Computed values

When Cr₂IrC (R3m, #160) is calculated with r2SCAN, the mean Bader basin volume (Cr) is 8.6 Å³, the mean Bader basin volume (Ir) is 17.4 Å³ and the mean Bader basin volume (C) is 8.9 Å³. When Li₄PbNiO₆ (C2, #5) is calculated with r²SCAN+U, the mean Bader basin volume (Li) is 3.0 Å³, the mean Bader basin volume (Pb) is 13.4 Å³, the mean Bader basin volume (Ni) is 6.7 Å³ and the mean Bader basin volume (O) is 13.6 Å³. When C₇H₁₇CoF₃N₅O₆S (P2₁, #4) is calculated with r²SCAN+rVV10, the mean Bader basin volume (Co) is 7.5 Å³, the mean Bader basin volume (C) is 6.3 Å³, the mean Bader basin volume (O) is 16.4 Å³, the mean Bader basin volume (N) is 11.6 Å³, the mean Bader basin volume (H) is 4.6 Å³ and the mean Bader basin volume (S) is 4.8 Å³. When NaAc₂TaO₆ (P2₁/c, #14) is calculated with r2SCAN, the mean Bader basin volume (Na) is 7.4 Å³, the mean Bader basin volume (Ac) is 21.4 Å³, the mean Bader basin volume (Ta) is 8.8 Å³ and the mean Bader basin volume (O) is 14.4 Å³. When WMoNi₆ (Pmm2, #25) is calculated with r2SCAN, the mean Bader basin volume (W) is 13.5 Å³, the mean Bader basin volume (Mo) is 12.8 Å³ and the mean Bader basin volume (Ni) is 11.0 Å³. We ran r2SCAN on LaNi₄Zn (Cmmm, #65) and found that its mean Bader basin volume (La) is 19.7 Å³, its mean Bader basin volume (Ni) is 13.4 Å³ and its mean Bader basin volume (Zn) is 13.5 Å³. When UHg₂ (P6/mmm, #191) is calculated with r2SCAN, the mean Bader basin volume (U) is 23.1 Å³ and the mean Bader basin volume (Hg) is 24.2 Å³. When Zr2MoIr (P4/mmm) is calculated with r2SCAN, the mean Bader basin volume (Zr) is 13.5 Å³, the mean Bader basin volume (Mo) is 20.4 Å³ and the mean Bader basin volume (Ir) is 24.6 Å³. We ran r2SCAN on Tl₂CaOsO₆ (C2/m, #12) and found that its mean Bader basin volume (Tl) is 23.5 Å³, its mean Bader basin volume (Ca) is 11.3 Å³, its mean Bader basin volume (Os) is 8.8 Å³ and its mean Bader basin volume (O) is 13.0 Å³. We ran r2SCAN on Rb₂ZnPd₃F₁₂ (C2/m, #12) and found that its mean Bader basin volume (Rb) is 30.7 Å³, its mean Bader basin volume (Zn) is 8.3 Å³, its mean Bader basin volume (Pd) is 13.1 Å³ and its mean Bader basin volume (F) is 15.2 Å³. When LaNi₂Zn (Pmmn, #59) is calculated with r2SCAN, the mean Bader basin volume (La) is 23.1 Å³, the mean Bader basin volume (Ni) is 16.3 Å³ and the mean Bader basin volume (Zn) is 16.1 Å³. We ran r2SCAN on Zr₃Rh (I4̄2m, #121) and found that its mean Bader basin volume (Zr) is 18.5 Å³ and its mean Bader basin volume (Rh) is 27.1 Å³. We ran r²SCAN+rVV10 on PdSe2Cl6 (C2/c) and found that its mean Bader basin volume (Pd) is 19.4 Å³, its mean Bader basin volume (Se) is 19.6 Å³ and its mean Bader basin volume (Cl) is 29.6 Å³. When K₂Ni₃S₄ (Fddd, #70) is calculated with r2SCAN, the mean Bader basin volume (K) is 21.2 Å³, the mean Bader basin volume (Ni) is 13.7 Å³ and the mean Bader basin volume (S) is 26.1 Å³. We ran r2SCAN on BaMg₂In₂ (P4/nmm, #129) and found that its mean Bader basin volume (Ba) is 31.0 Å³, its mean Bader basin volume (Mg) is 10.8 Å³ and its mean Bader basin volume (In) is 48.4 Å³. We ran r2SCAN on Al2O3 (P1) and found that its mean Bader basin volume (Al) is 3.4 Å³ and its mean Bader basin volume (O) is 13.8 Å³. We ran r²SCAN+rVV10 on Tl₄GeSe₄ (C2/c, #15) and found that its mean Bader basin volume (Tl) is 30.0 Å³, its mean Bader basin volume (Ge) is 15.1 Å³ and its mean Bader basin volume (Se) is 32.1 Å³. We ran r2SCAN on Sr₂Au₄GeSi₃ (P4̄m2, #115) and found that its mean Bader basin volume (Sr) is 18.0 Å³, its mean Bader basin volume (Au) is 24.8 Å³, its mean Bader basin volume (Ge) is 18.2 Å³ and its mean Bader basin volume (Si) is 16.8 Å³. We ran r2SCAN on Fe₅Zn₂B₂ (Cmce, #64) and found that its mean Bader basin volume (Fe) is 10.6 Å³, its mean Bader basin volume (Zn) is 13.9 Å³ and its mean Bader basin volume (B) is 7.8 Å³. We ran r2SCAN on La₂Mn₃FeSi₄ (P4̄m2, #115) and found that its mean Bader basin volume (La) is 21.0 Å³, its mean Bader basin volume (Mn) is 13.9 Å³, its mean Bader basin volume (Fe) is 14.7 Å³ and its mean Bader basin volume (Si) is 20.3 Å³. When ScHf2Zr8 (P-1) is calculated with r2SCAN, the mean Bader basin volume (Sc) is 14.0 Å³, the mean Bader basin volume (Hf) is 28.7 Å³ and the mean Bader basin volume (Zr) is 23.2 Å³. We ran r2SCAN on GdNi₃ (R3̄m, #166) and found that its mean Bader basin volume (Gd) is 16.2 Å³ and its mean Bader basin volume (Ni) is 13.6 Å³. We ran r²SCAN+rVV10 on Y₂S (P4/nmm, #129) and found that its mean Bader basin volume (Y) is 23.9 Å³ and its mean Bader basin volume (S) is 26.8 Å³. We ran r²SCAN+U on Ba₂Cu₃O₄Br₂ (I4/mmm, #139) and found that its mean Bader basin volume (Ba) is 24.9 Å³, its mean Bader basin volume (Cu) is 12.9 Å³, its mean Bader basin volume (O) is 14.1 Å³ and its mean Bader basin volume (Br) is 40.3 Å³.